Au3 Bi1 I6 (P-1, #2)
functional: r²SCAN+rVV10
magnetic moment: 0.00 μB per formula unit

Ba2 Ca1 O6 Ru1 (I4/m, #87)
functional: HSE06
remark: not the ground state
magnetic moment: 2.0 μB per formula unit

Ge2 Na3 Np1 Se6 (C2/m, #12)
functional: r²SCAN+rVV10
magnetic moment: 0.00 μB per formula unit

Fe1 Pd1 Rh1 (I4mm, #107)
functional: r²SCAN
magnetic moment: 4.46 μB per formula unit

Mo2Co3 (R-3m)
functional: MVS
remark: another spin order may be lower
magnetic moment: 6.48 μB per formula unit

Ga2 N4 Si1 Zn1 (Pmn2₁, #31)
functional: r²SCAN
magnetic moment: 0.00 μB per formula unit

Fe1 O3 V1 (R3c, #161)
functional: r²SCAN+U
magnetic moment: 0.00 μB per formula unit

Al1 Sb1 Te1 (Cmc2₁, #36)
functional: r²SCANh
magnetic moment: 0.00 μB per formula unit

BaLa2MnSeS4 (I4/mcm)
functional: r²SCAN
magnetic moment: 0.00 μB per formula unit

Ca1 Cs7 Ge4 Hg4 Te16 (P1, #1)
functional: HSEsol
magnetic moment: 0.00 μB per formula unit

Cs2 F6 Rb1 Ru1 (Fm-3m, #225)
functional: r²SCAN
magnetic moment: 1.0 μB per formula unit

In5 Mn7 Ta8 (P4/mmm, #123)
functional: r²SCAN
magnetic moment: 0.00 μB per formula unit

Co1 Cu1 (P6₃/mmc, #194)
functional: GGA-PBE
remark: another spin order may be lower
magnetic moment: 1.52 μB per formula unit

hexagonal dicobalt germanide
functional: r²SCAN
magnetic moment: 0.00 μB per formula unit

Au1 Ga1 S4 Ti1 (Imma, #74)
functional: r²SCAN+rVV10
magnetic moment: 0.00 μB per formula unit

B4 Ta1 Ti1 (P6/mmm, #191)
functional: r²SCAN
magnetic moment: 0.00 μB per formula unit

Cu4 Li9 Nd3 (P4/mmm, #123)
functional: r²SCAN
remark: 4f moments left out
magnetic moment: 0.00 μB per formula unit

Co1 Ni1 Pt4 (P4/mmm, #123)
functional: HSE06
magnetic moment: 4.28 μB per formula unit

In1 Sc4 (I4/mmm, #139)
functional: r²SCAN
magnetic moment: 0.00 μB per formula unit

Li2MnBr4 (Cmmm)
functional: EV93
remark: other calculations of this phase find no net moment
magnetic moment: 5.00 μB per formula unit

Co1 Mn3 Ni4 (P4/mmm, #123)
functional: WC
remark: not the ground state
magnetic moment: 8.04 μB per formula unit

Cd2 O8 Sn3 (C2/m, #12)
functional: r²SCAN
magnetic moment: 0.00 μB per formula unit

Ag2 Eu1 Ga1 Ge1 (I4mm, #107)
functional: r²SCAN
remark: another spin order may be lower
magnetic moment: 6.90 μB per formula unit

TlBaI3 (Cmcm)
functional: r²SCAN
magnetic moment: 0.00 μB per formula unit

Co2 Ga2 Sr1 (Fddd, #70)
functional: r²SCAN
magnetic moment: 0.00 μB per formula unit

As1 Na1 Te3 Zn4 (P6₃mc, #186)
functional: r²SCAN
magnetic moment: 0.00 μB per formula unit

Ac1 Cl6 Fr2 Na1 (P-3m1, #164)
functional: HSE06
magnetic moment: 0.00 μB per formula unit

AgNi3Fe2O4(BO3)2 (Pbam)
functional: HSE06
magnetic moment: 0.00 μB per formula unit

Ni8MnRh15O32 (P1)
functional: r²SCAN+U
remark: the magnetic order is undecided
magnetic moment: 4.00 μB per formula unit

Cu1 Ge2 P3 (Cmc2₁, #36)
functional: HSE06+D3
magnetic moment: 0.00 μB per formula unit

Al1 Li1 O6 V4 (C2/m, #12)
functional: r²SCAN+U
magnetic moment: 0.00 μB per formula unit

In2 Pb2 Te3 (R-3m, #166)
functional: r²SCAN+rVV10
magnetic moment: 0.00 μB per formula unit